DFT results

| formula | space group | system | functional | result |
|---|---|---|---|---|
| beta-Cu2HgI4 | I-42m | +1.5% uniaxial strain along [001] | hybrid DFT (HSE06) | lowest ω_opt(Γ) (< 0 if imaginary) 38.58 cm⁻¹ |
| Co1 Sn4 | Ccce | - | DFT (r2SCAN) | lowest ω_opt(Γ) (< 0 if imaginary) -35.67 cm⁻¹ |
| RbLiAg2Te2 | P-3m1 | - | MACE-MPA-0 (machine-learned potential) | lowest ω_opt(Γ) (< 0 if imaginary) 21.86 cm⁻¹ |
| Ba2 La1 O6 Ta1 | C2/m | external pressure of 10 GPa | DFT (PBEsol) | lowest ω_opt(Γ) (< 0 if imaginary) 78.75 cm⁻¹ |
| Al1 B2 Ba1 Ga1 O7 | R3 | [11-20] axis strained uniaxially by +2.4% | r2SCAN+D4 | lowest ω_opt(Γ) (< 0 if imaginary) 47.89 cm⁻¹; ⟨ε∞⟩ 2.507; direction-averaged n(0) 1.583 |
| Cu1 Ir4 V4 Zn3 | I4mm | - | SevenNet-0 (machine-learned potential) | lowest ω_opt(Γ) (< 0 if imaginary) 22.50 cm⁻¹ |
| Ga4 S2 Se1 Te1 | Cm | - | rVV10 | lowest ω_opt(Γ) (< 0 if imaginary) 55.64 cm⁻¹ |
| F3 N1 O4 Sn3 | R3 | external pressure of 2.5 GPa | DFT (PBEsol) | lowest ω_opt(Γ) (< 0 if imaginary) 44.94 cm⁻¹ |